Simulation summary

When Ga2V2Y (I4/mmm) is calculated with DFT-PBEsol, the cell volume (Z = 2) is 170.2 Å³ and the volume per atom is 17.02 Å³. We ran DFT-r2SCAN on U2Sn2S7 (Imm2) and found that its cell volume is 484.7 Å³ and its number of atoms in the cell is 22. When Ag2NaS3SeV (Cm) is calculated with DFT-PBEsol, the cell volume (16 atoms) is 476.7 Å³. When Fe4Pt (I4/m) is calculated with DFT-PBEsol, the cell volume (10 atoms) is 121.4 Å³. We ran DFT-r2SCAN on GeHf2O8Ti (Cmm2) and found that its cell volume is 268.5 Å³ and its number of formula units Z is 2. When CdO4TiTl2 (I-4) is calculated with DFT-PBEsol, the cell volume (16 atoms) is 290.3 Å³ and the volume per atom is 18.14 Å³. When InGa2AlP4 (Cm) is calculated with DFT-PBE, the cell volume is 354.4 Å³ and the number of formula units Z is 2. When SnSi3O8 (P3) is calculated with SevenNet-0 (machine-learned potential), the cell volume (12 atoms) is 216.4 Å³.